Within r²SCAN, Na2AlO2 (R-3m, rhombohedral) is found to have a unit cell volume (hexagonal axes) of 187.5 Å³, a number of formula units Z of 3 and a volume per atom of 12.50 Å³.
Sn5Si9 (R3m, rhombohedral) was studied in PET-OMAD-S (machine-learned potential), where its unit cell volume (hexagonal axes, 42 atoms) equals 1035 Å³.
AlTaO4 (Pbcn) was studied in r²SCAN, where its unit cell volume equals 240.2 Å³ and its number of atoms in the cell equals 24.
Within r²SCAN, Sr2ReTcO6 (Fm-3m, cubic) is found to have a unit cell volume of 500.0 Å³ and a number of formula units Z of 4.
Within LDA, IrGe (P213) is found to have a unit cell volume of 114.0 Å³, a number of atoms in the cell of 8 and a volume per atom of 14.25 Å³.
Within GGA-PBE, CeHf3O8 (Pm-3m) is found to have a unit cell volume (12 atoms) of 137.1 Å³.
K2NiF4-type distrontium titanate was studied in CHGNet 0.3.0 (machine-learned potential), where its unit cell volume (Z = 2) equals 195.7 Å³.
Within r²SCAN+U, VSi2O6 (C2/c, monoclinic) is found to have a unit cell volume (36 atoms) of 409.0 Å³.
Within r²SCAN+rVV10, BaTeSe2 (P-421m, tetragonal) is found to have a unit cell volume (Z = 2) of 236.5 Å³ and a volume per atom of 29.56 Å³.
Within r²SCAN+U, CoThV2O8 (I-4m2, tetragonal) is found to have a unit cell volume of 320.2 Å³, a number of formula units Z of 2 and a volume per atom of 13.34 Å³.
Zn2SSe (P3m1, trigonal) was studied in GGA-PBE, where its unit cell volume (4 atoms) equals 87.15 Å³ and its volume per atom equals 21.79 Å³.
NaCd2GaS4 (I-42m, tetragonal) was studied in GGA-PBEsol, where its unit cell volume equals 380.4 Å³ and its number of atoms in the cell equals 16.
Within GGA-PBE, Rb4SnO4 (P-1, triclinic) is found to have a unit cell volume (18 atoms) of 426.1 Å³ and a volume per atom of 23.67 Å³.
EuO(NO3) (Aem2, orthorhombic) was studied in r²SCAN+rVV10, where its unit cell volume (Z = 4) equals 297.8 Å³ and its volume per atom equals 12.41 Å³.
Within PET-OMat-S (machine-learned potential), In3GaP4 (P-43m, cubic) is found to have a unit cell volume (8 atoms) of 199.7 Å³ and a volume per atom of 24.96 Å³.
Within GGA-PBEsol, Ta6C5N (Amm2, orthorhombic) is found to have a unit cell volume of 284.0 Å³, a number of formula units Z of 2 and a volume per atom of 11.84 Å³.
LaY3Pd4O10 (Pm, monoclinic) was studied in PET-MAD-S 1.6 (machine-learned potential), where its unit cell volume (Z = 1) equals 232.0 Å³.
Within rev-vdW-DF2, Li2MgCdF6 (P4/mmm) is found to have a unit cell volume of 146.0 Å³ and a number of formula units Z of 1.
RhSbSe (P213) was studied in SevenNet-l3i5+D3(BJ) (machine-learned potential), where its unit cell volume (Z = 4) equals 236.7 Å³.
Co2PtSi6 (Immm, orthorhombic) was studied in PET-OMat-S (machine-learned potential), where its unit cell volume (Z = 2) equals 250.0 Å³.
Within SevenNet-l3i5 (machine-learned potential), VPtPd6 (P4/mmm) is found to have a unit cell volume (8 atoms) of 120.7 Å³.
Mg2Hg2SSe3 (R3m, rhombohedral) was studied in r²SCAN+rVV10, where its unit cell volume (hexagonal axes) equals 638.4 Å³ and its number of formula units Z equals 3.
Within r²SCAN+D3(BJ)-ATM, TaMo3 (Immm, orthorhombic) is found to have a unit cell volume (8 atoms) of 128.2 Å³.
NbRu2Ti (Fm-3m, cubic) was studied in r²SCAN-L, where its unit cell volume equals 244.5 Å³ and its number of atoms in the cell equals 16.
Ti3Ge (Pm-3m, cubic) was studied in r²SCAN, where its unit cell volume (Z = 1) equals 63.85 Å³.
Within LDA, Y2ScAlN4 (Pmmm, orthorhombic) is found to have a unit cell volume of 97.12 Å³, a number of formula units Z of 1 and a volume per atom of 12.14 Å³.
Within mBEEF, K2Sr2Ge2O7 (P-3, trigonal) is found to have a unit cell volume of 238.7 Å³ and a number of atoms in the cell of 13.
Within GGA-PBEsol, Hf2ZrTa3Cr6 (Cmmm) is found to have a unit cell volume of 365.3 Å³ and a number of formula units Z of 2.
Within PET-OMAD-S (machine-learned potential), La3Zn3SiGe2 (R32, rhombohedral) is found to have a unit cell volume (hexagonal axes) of 597.2 Å³ and a number of formula units Z of 3.
Within GGA-PBEsol, AgCd2GaS4 (Pmn21) is found to have a unit cell volume (Z = 2) of 366.6 Å³.
ScNbTe4 (P-6m2, hexagonal) was studied in vdW-DF, where its unit cell volume (Z = 1) equals 195.9 Å³.
CdAlSbSe (R3m, rhombohedral) was studied in r²SCANh, where its unit cell volume (hexagonal axes, 12 atoms) equals 346.0 Å³.